Simulation summary

hexagonal LaGa$_2$(10-11)/orthorhombic antimony selenide (100) interface by r2SCAN+rVV10 with HSE06 band edges (remark: this method failed a lab check: a barrier's change between two metals on one substrate) => electron barrier height 0.22 eV, hole barrier height 1.12 eV
Co$_3$Mg$_2$Ni [R-3m] by r2SCAN with spin–orbit coupling => magnetic polarization J (spin only) 0.77 T